Computed values

- palladium bismuth antimonide (Pd6BiSb) [Pmma, No. 51]: r²SCAN E_form -0.31 eV/atom